Simulation summary

crystal, symmetry, method, remark, result
Cd2GaAl, "C2/m, #12", GGA-PBEsol, -, unit cell volume 154.5 Å³; number of formula units Z 2
Rb2SnBr4Cl2, I4/mmm, AM05, -, unit cell volume (Z = 2) 623.9 Å³
Heusler Co2VSi, -, GGA-PBE, doubtful, unit cell volume 183.3 Å³; number of atoms in the cell 16; volume per atom 11.46 Å³
Ni3Sb, "P63/mmc, #194", r²SCAN-L, -, unit cell volume 102.3 Å³; number of atoms in the cell 8
SnSi7, "P-4m2, #115", GGA-PBEsol, -, unit cell volume 172.5 Å³; number of atoms in the cell 8
LaBi2O4At, P4/mmm, r²SCAN, -, unit cell volume 160.9 Å³; number of atoms in the cell 8; volume per atom 20.11 Å³
MgZn2As2, "P-3m1, #164", TM, doubtful: the cell isn't fully relaxed, unit cell volume 92.33 Å³; number of formula units Z 1; volume per atom 18.47 Å³
BaMgPt, "Pnma, #62", r²SCAN, -, unit cell volume 321.7 Å³; number of atoms in the cell 12
SiSn, Imm2, AM05, -, unit cell volume 545.6 Å³; number of atoms in the cell 20
BaNb8O14, "Pbam, #55", HSE06, -, unit cell volume 567.6 Å³; number of formula units Z 2
Rb2Na2Se3S3, "Cm, #8", PET-MAD-S 1.6 (machine-learned potential), -, unit cell volume 569.6 Å³; number of formula units Z 2
LaTiGe, "I4/mmm, #139", GGA-PBE, -, unit cell volume 286.1 Å³; number of atoms in the cell 12